Simulation summary

orthorhombic Al$_4$CaNi (Pmma, no. 51) by r2SCAN meta-GGA => intensity reflection coefficient at 450 nm 65 %, intensity reflection coefficient at 550 nm 64 %, intensity reflection coefficient at 633 nm 63 %, intensity reflection coefficient at 650 nm 63 %